{"formula": "hexagonal La3AgSiSe7", "sg": "P6_3", "case": "Va_Ag, defect formation energy minimized over growth conditions", "xc": "r²SCAN with HSE06 band edges", "formation energy with the Fermi level at midgap [eV]": -0.12}
{"formula": "tetragonal SrCaSe2", "sg": "P4/nmm", "case": "F_Se, growth environment most conducive to this defect, lattice site 2c (0.25, 0.25, 0.38)", "xc": "r²SCAN+rVV10 with HSE06 band edges", "remark": "further charges may be stable", "formation energy with the Fermi level at midgap [eV]": 0.02}